According to optB88-vdW, HfFe$_{4}$Si$_{3}$ [P4/mmm, No. 123] has a softest optical mode frequency at q = 0 (negative if unstable) of 152.6 cm-1. At the DFT-LDA level, La$_{3}$SbBi$_{2}$ [P$\bar{3}$m1, No. 164] shows an enthalpy of formation of -1.14 eV atom⁻¹.